compound, space group, method, result
As2Mg2Ni, #194, r²SCAN, unit cell volume (Z = 2) 170.6 Å³
CaF5In, #15, r²SCAN, unit-cell volume 451.4 Å³; number of atoms in the cell 28
Sm3Pt7Sb4, C2/m, r²SCAN, conventional cell volume 576.5 Å³; number of atoms in the cell 28
CHf4S, #187, r²SCAN, volume of the conventional unit cell (12 atoms) 212.2 Å³
LaCmAu2, #194, r²SCAN, unit cell volume (8 atoms) 230.8 Å³; volume per atom 28.85 Å³
BiNa6Sb, #187, GGA-PBE, unit-cell volume (8 atoms) 245.9 Å³; volume per atom 30.74 Å³
rhombohedral lanthanum aluminate, #167, CHGNet 0.3.0+D3(BJ) (machine-learned potential), volume of the unit cell (hexagonal axes) 326.4 Å³; number of atoms in the cell 30
Hf2Si2W, #127, PET-OMat-S (machine-learned potential), cell volume V 167.0 Å³; number of atoms in the cell 10
Li2CaIn, Fm-3m, r²SCAN, unit-cell volume (Z = 4) 353.1 Å³
zincblende calcium sulfide, -, HSE, volume of the conventional unit cell (Z = 4) 248.8 Å³
Hf2TaAg, Ama2, r²SCAN, unit cell volume 310.2 Å³; number of atoms in the cell 16
Co3Ni, Pm-3m, r²SCAN, unit cell volume (4 atoms) 42.80 Å³; volume per atom 10.70 Å³